Calculated properties

Calculations on LaNiHgSi (space group Cmmm, no. 65) with SevenNet-0 (machine-learned potential) yield a volume of the unit cell (Z = 4) of 335.2 Å³.
With r²SCAN, we obtain for TmCuO2 (space group R-3m) a volume of the unit cell (hexagonal axes, Z = 3) of 174.6 Å³.
Calculations on HfMn3Co4 (space group P4/mmm, no. 123) with r²SCAN yield a volume of the unit cell (8 atoms) of 100.7 Å³ and a volume per atom of 12.59 Å³.
With PBEsol, we obtain for CrMn2C (space group Cmcm, no. 63) a volume of the unit cell (Z = 4) of 143.6 Å³.
Calculations on VNi6Bi (space group P4/mmm, no. 123) with N12 yield a volume of the unit cell (Z = 1) of 97.46 Å³.
With PBE, we obtain for OsCu3 (space group P4/mmm) a volume of the unit cell of 50.62 Å³ and a number of atoms in the cell of 4.
Calculations on MgCu5 (space group P-62m, no. 189) with PBEsol yield a volume of the unit cell (6 atoms) of 74.05 Å³.
Calculations on A15 Ti3Pd with MACE-MPA-0 (machine-learned potential) yield a volume of the unit cell (8 atoms) of 129.2 Å³ and a volume per atom of 16.15 Å³.